r²SCAN+rVV10 run on Y2IrSe5 [C2/m] finished: volume of the unit cell = 726.1 Å³, number of formula units Z = 4, volume per atom = 22.69 Å³
DFT-r2SCAN run on CdZn5STe3Se2 [Pm] finished: unit cell volume (12 atoms) = 311.3 Å³